At the DFT-PBEsol level, In₃ScS₆ [R3, rhombohedral] (carriers: holes, per-atom: 0.1) shows a superconducting transition temperature at a doping of 0.1 holes per atom of 2.6 K, a critical temperature for superconductivity in anisotropic theory under p-type doping of 0.1 holes per atom of 3.0 K, an electron-phonon coupling constant λ at a doping of 0.1 holes per atom of 0.57 and a logarithmically averaged phonon frequency ω_ln for hole doping of 0.1 per atom of 13.0 meV.